monoclinic Cs2Mg(SeO4)2·6H2O in P2_1/c, no. 14 by DFT (r2SCAN) => electric field gradient Vzz at Cs 3.96 ×10²¹ V/m², electric field gradient asymmetry η at the cesium nucleus 0.21, absolute value of eQV_zz/h at the cesium nucleus 0.328 MHz, highest ν_NQR(Cs) 0.070 MHz, electric field gradient Vzz at Mg -0.81 ×10²¹ V/m², electric field gradient asymmetry η at the magnesium nucleus 0.55
monoclinic OsPS in P2_1/c, no. 14, CB electrons by r²SCAN + spin-orbit coupling (remark: The undoped crystal's own electrons and holes change the coefficient by 10 μV/K or more up to 10¹⁹ per cm³ at 900 K, and the second set's often at heavier doping and lower temperature too. Those values hang on the gap, and on giving electrons and holes the same relaxation time. r2SCAN usually makes a gap too narrow. HSE06 gives these bands a gap of 1.56 eV) => Seebeck coefficient α for a doping density of 1e+18/cm³ at 600 K -665 μV K⁻¹, Seebeck coefficient α for a doping density of 1e+19/cm³ at 600 K -468 μV K⁻¹, Seebeck coefficient α for a doping density of 1e+20/cm³ at 600 K -278 μV K⁻¹, Seebeck coefficient α for a doping density of 1e+21/cm³ at 600 K -127 μV K⁻¹
monoclinic Y2PdSn in P2_1/m, no. 11 by DFT (r2SCAN) => volume 25.3 Å³/atom
Mg2V(PO4)(P2O7) in P21/c by r²SCAN+U shifted to the HSE06 gap => n(589 nm) at 3° from the a axis 1.64, refractive index along the b axis at 589 nm 1.66, n(589 nm) nearly ⊥ ab 1.69
monoclinic ZrPd2Au6 in C2/m, no. 12 by DFT (r2SCAN) => volume 17.2 Å³/atom
Ag5AuIn2 in Pbam by DFT (r2SCAN) => In 5p orbital occupancy per atom 2.5, normalized first moment of the occupied In 5p projected density of states about EF -3.55 eV
hexagonal SrPdSb in P-6m2, no. 187, +1% [1-100] uniaxial strain by hybrid DFT (HSE06) => volume 27.6 Å³/atom
ScCu3Al2O6 in P-3m1 by hybrid DFT (HSE06) => theoretical bandgap energy 3.41 eV
monoclinic NaErCl4 in P2/c, no. 13 by r²SCAN+rVV10 and r²SCAN => Fröhlich α (electrons) 5.94, Fröhlich α (holes) 13.2, average longitudinal optical (LO) phonon energy 27 meV
monoclinic CrNi5Ir6 in C2/m, no. 12, 193Ir Mössbauer spectroscopy by DFT (r2SCAN) => average isomer shift relative to Ir metal 0.72 mm/s
monoclinic Ba2Sn3O8 in C2/m, no. 12 by DFT (r2SCAN) => VB1–VB2 splitting 0.32 eV
HfS2I2 in P-1 by r²SCAN+D3(BJ) => theoretical bandgap energy 1.70 eV